First-principles data

Q: What does BEEF-vdW give for FeIn7Se8 (P3m1, No. 156) (two solute atoms near each other) (remark: doubtful: it includes the strain energy of another functional's geometry)?
A: The pair interaction energy (negative = attractive) is -0.057 eV.

Task: estimate the PET-OMAD-S (machine-learned potential) result for Ag8InTe6 (P1, No. 1) (two solute atoms near each other) (remark: doubtful: the cells may differ in a second way, such as a distortion that only some of them made, so their differences needn't come from the stated change).
Answer: pair interaction energy (negative = attractive) -0.136 eV

Task: estimate the DFT (r2SCAN) result for As2Bi6S11Sb (Cm, No. 8) (mid pair) (remark: doubtful: it includes the strain energy of another functional's geometry).
Answer: pair interaction energy (negative = attractive) -1.198 eV

Q: What does r2SCAN+D3(BJ)-ATM+SOC give for CdIn5Ga2As6Sb2 (Cm) (middle pair) (remark: doubtful: it includes the strain energy of another functional's geometry)?
A: The pair interaction energy (negative = attractive) is 0.023 eV.

Task: estimate the PET-OMat-S+D3(BJ) (machine-learned potential) result for Al3B4CGaN7 (P1, No. 1) (mid pair) (remark: doubtful: the cells may differ in a second way, such as a distortion that only some of them made, so their differences needn't come from the stated change).
Answer: pair interaction energy (negative = attractive) -3.743 eV

Task: estimate the r2SCAN-L result for Au2Cu16Pt3Zn3 (P1, No. 1) (mid pair) (remark: doubtful: it includes the strain energy of another functional's geometry).
Answer: pair interaction energy (negative = attractive) -0.137 eV